| Compound | Symmetry | Method | Result |
|---|---|---|---|
| B2 AlPt | - | HSE | volume of the unit cell (Z = 1) 28.79 Å³ |
| Po2Rb2Sn | Ibam | GGA-PBEsol | cell volume V (20 atoms) 939.8 Å³ |
| AuNb6Ta | Amm2 | r²SCAN | unit-cell volume 286.0 Å³; number of atoms in the cell 16 |
| CoRh | P-6m2 | PET-OMat-S (machine-learned potential) | unit cell volume (2 atoms) 25.42 Å³; volume per atom 12.71 Å³ |
| Heusler AlHfNi2 | Fm-3m | vdW-DF2 | cell volume V 238.6 Å³; number of formula units Z 4 |
| Al4Ca2CuPd | Amm2 | GGA-PBEsol | unit cell volume 303.2 Å³; number of atoms in the cell 16 |
| CaSi2 | Fm-3m | revPBE | conventional cell volume (12 atoms) 294.8 Å³ |
| Cd2CuInSe4 | I-42m | r2SCAN+rVV10 | unit cell volume 419.7 Å³; number of atoms in the cell 16 |
| CdCl4Rb2 | I4/mmm | r²SCAN | volume of the unit cell 442.7 Å³; number of formula units Z 2 |
| O4PdSb | Cmmm | r2SCAN+rVV10 | volume of the conventional unit cell 138.2 Å³; number of formula units Z 2 |
| Ga3MgPt | I4mm | r²SCAN | cell volume V 176.5 Å³; number of formula units Z 2 |
| GeBi2S2Te2 | Imm2 | r²SCAN | unit cell volume 427.8 Å³; number of atoms in the cell 14; volume per atom 30.56 Å³ |
| AsIn4P3 | R-3m | GGA-PBEsol | unit-cell volume (hexagonal axes) 501.2 Å³; number of formula units Z 3 |
| ordered Mg0.6Cd0.4Se | I-4m2 | r2SCAN+rVV10 | unit cell volume (20 atoms) 538.6 Å³; volume per atom 26.93 Å³ |
| TiSiC2 | P3m1 | PET-OMAD-S (machine-learned potential) | unit cell volume (Z = 3) 139.2 Å³; volume per atom 11.60 Å³ |
| Zr3As2 | Pnma | r²SCAN | unit-cell volume (20 atoms) 404.2 Å³; volume per atom 20.21 Å³ |
| CoPt6W | Fmmm | PET-OMat-S (machine-learned potential) | cell volume V (Z = 4) 481.6 Å³ |
| Ga3BN3P | P3m1 | GGA-PBEsol | unit cell volume (8 atoms) 92.34 Å³; volume per atom 11.54 Å³ |
| AlCuLaPd | R3m | r²SCAN | volume of the unit cell (hexagonal axes) 247.0 Å³; number of formula units Z 3; volume per atom 20.58 Å³ |
| CCoFe2Mg | P4/mmm | r²SCAN | unit cell volume 57.95 Å³; number of atoms in the cell 5; volume per atom 11.59 Å³ |
| MgO5Zr2 | Cmcm | r2SCAN+D3(BJ)-ATM | unit cell volume (Z = 4) 428.6 Å³ |
| As2Ga3In3N2P2 | P1 | HSE | conventional cell volume 239.1 Å³; number of formula units Z 1; volume per atom 19.93 Å³ |
| PdCoOSe | R3m | GGA-PBEsol | unit cell volume (hexagonal axes, Z = 3) 164.7 Å³ |
| CoNi4Pt2 | R3m | GGA-PBEsol | cell volume (hexagonal axes) 253.4 Å³; number of formula units Z 3; volume per atom 12.07 Å³ |